DFT results

- AgBi<sub>15</sub>Ge<sub>16</sub>Te<sub>48</sub> (space group C2): r2SCAN+rVV10 unit cell volume 5381 Å³, number of formula units Z 2, volume per atom 33.63 Å³
- GaGeY<sub>3</sub> (space group Pmc2<sub>1</sub>): DFT-r2SCAN unit cell volume 249.2 Å³, number of formula units Z 2
- CaIn<sub>2</sub>P<sub>2</sub> (space group R-3m): DFT-PBE cell volume V (hexagonal axes, Z = 3) 380.1 Å³
- Cr2Rh2CoNi (space group Pm): DFT-r2SCAN cell volume V (6 atoms) 70.39 Å³, volume per atom 11.73 Å³
- Mg<sub>2</sub>Pd<sub>3</sub>Zn (space group P4/mmm): DFT-PBEsol conventional cell volume (Z = 1) 89.33 Å³
- Nb2Cd3Sb2P2 (space group Cmm2): PET-OMAD-S (machine-learned potential) unit cell volume (Z = 2) 438.1 Å³
- Bi<sub>3</sub>GaHf<sub>2</sub> (space group P-4m2): DFT-HSE06 cell volume (Z = 1) 143.8 Å³, volume per atom 23.96 Å³
- Cd<sub>2</sub>K<sub>2</sub>S<sub>4</sub>Sr (space group C2/m): DFT-r2SCAN unit cell volume (Z = 2) 498.0 Å³